Simulation summary

SmNaSe2 (R-3m, rhombohedral), Fe atom occupying a Sm lattice site by r²SCAN+rVV10 with HSE06 band edges -> zero-phonon energy for hole capture at a centre of charge -1 1.37 eV, lattice reorganization energy λ (h⁺ capture, initial q = -1) 0.36 eV, mean phonon energy E_ph for capture of a hole by the -1 charge state 20 meV, lower bound on the Huang–Rhys factor S for hole capture in charge state -1 18.5, classical hole capture barrier (q = -1) 0.71 eV, luminescence band maximum for radiative capture of a hole by the defect with charge -1 1.01 eV
BaZn2(PO4)2 (P2_1/c, No. 14), Mn_Zn center, on the 4e position, fractional coordinates 0.43, 0.07, 0.71 by r²SCAN with HSE06 band edges -> zero-phonon line for electron capture in charge state +1 3.83 eV, lattice relaxation energy for electron capture by the +1 charge state 1.80 eV, average phonon energy for electron capture in charge state +1 72 meV, classical barrier for nonradiative electron capture in the +1 charge state 0.57 eV, luminescence band maximum for radiative capture of an electron by the defect with charge +1 2.03 eV, full width at half maximum of the emission band at 300 K for electron capture at charge +1 0.90 eV
RbLiMoO4 (Cc), Rb vacancy by r²SCAN with HSE06 band edges (remark: further charges may be stable) -> zero-phonon line for electron capture in charge state 0 4.63 eV, lattice relaxation energy for electron capture by the 0 charge state 0.94 eV, average phonon energy for electron capture in charge state 0 77 meV, classical barrier for nonradiative electron capture in the 0 charge state 3.62 eV, luminescence band maximum for radiative capture of an electron by the defect with charge 0 3.69 eV, full width at half maximum of the emission band at 300 K for electron capture at charge 0 0.67 eV
CaTe2O5 (P21/c), Cl on O's site, site 4e at 0.48 0.61 0.09 by r²SCAN with HSE06 band edges -> zero-phonon energy for hole capture at a centre of charge 0 2.59 eV, lattice reorganization energy λ (h⁺ capture, initial q = 0) 1.20 eV, mean phonon energy E_ph for capture of a hole by the 0 charge state 44 meV, lower bound on the Huang–Rhys factor S for hole capture in charge state 0 27.4, classical hole capture barrier (q = 0) 0.40 eV, luminescence band maximum for radiative capture of a hole by the defect with charge 0 1.39 eV
CaGaO(BO3) (Ccc2, No. 37), Si_Ga center by r²SCAN with HSE06 band edges -> zero-phonon energy for hole capture at a centre of charge 0 5.18 eV, lattice reorganization energy λ (h⁺ capture, initial q = 0) 2.21 eV, mean phonon energy E_ph for capture of a hole by the 0 charge state 66 meV, lower bound on the Huang–Rhys factor S for hole capture in charge state 0 33.6, classical hole capture barrier (q = 0) 0.99 eV, luminescence band maximum for radiative capture of a hole by the defect with charge 0 2.97 eV
wolframite-type ScTaO4 (P2/c), O vacancy, site 4g at 0.28 0.39 0.06 by r²SCAN with HSE06 band edges (remark: further charges may be stable) -> zero-phonon energy for hole capture at a centre of charge +1 3.66 eV, lattice reorganization energy λ (h⁺ capture, initial q = +1) 1.26 eV, mean phonon energy E_ph for capture of a hole by the +1 charge state 54 meV, lower bound on the Huang–Rhys factor S for hole capture in charge state +1 23.4, classical hole capture barrier (q = +1) 1.13 eV, luminescence band maximum for radiative capture of a hole by the defect with charge +1 2.39 eV
Ba3Hf2O7 (I4/mmm, No. 139), Nb_Hf center by r²SCAN with HSE06 band edges (remark: further charges may be stable) -> zero-phonon energy for hole capture at a centre of charge 0 3.87 eV, lattice reorganization energy λ (h⁺ capture, initial q = 0) 0.90 eV, mean phonon energy E_ph for capture of a hole by the 0 charge state 81 meV, lower bound on the Huang–Rhys factor S for hole capture in charge state 0 11.1, luminescence band maximum for radiative capture of a hole by the defect with charge 0 2.97 eV
Al4TiO8 (C2/m, No. 12), Va_Al center, site multiplicity 4, Wyckoff letter i, coordinates 0.46, 0, 0.29 by r²SCAN with HSE06 band edges -> zero-phonon line for electron capture in charge state -2 2.11 eV, lattice relaxation energy for electron capture by the -2 charge state 1.35 eV, average phonon energy for electron capture in charge state -2 77 meV, HR factor S, lower limit (e⁻ capture, charge state -2) 17.5, classical barrier for nonradiative electron capture in the -2 charge state 0.11 eV